Calculations on AlAg<sub>3</sub> [P4/nmm] with r2SCAN yield a ΔE for the lowest-energy site swap of two unlike atoms of -0.38 eV.
Calculations on Cu<sub>2</sub>MgLa<sub>2</sub> [P4/mbm] with r2SCAN yield a ΔE for the lowest-energy site swap of two unlike atoms of 1.09 eV.
Calculations on GaPtNi<sub>2</sub> [P4/mmm] with r2SCAN yield a ΔE for the lowest-energy site swap of two unlike atoms of 0.34 eV.